{"formula": "gray As", "sg": "R-3m", "xc": "vdW-DF3-opt1", "unit-cell volume (hexagonal axes) [Å³]": 128.7, "number of atoms in the cell": 6}
{"formula": "Pd5Ag2Au", "sg": "Cmmm, No. 65", "xc": "HSE06", "unit-cell volume [Å³]": 253.8, "number of formula units Z": 2}